Computed values

- Sb4Se3Te3 (No. 12): SevenNet-l3i5 (machine-learned potential) unit-cell volume 640.9 Å³, number of atoms in the cell 20
- YZn3Al2 (No. 191): HSE06 hybrid DFT unit-cell volume (6 atoms) 107.5 Å³
- Ni2PtAl3 (No. 156): DFT (PBEsol) unit-cell volume (Z = 1) 80.10 Å³
- Fe5Pt4Mn (No. 123): DFT (PBEsol) unit-cell volume (Z = 1) 131.7 Å³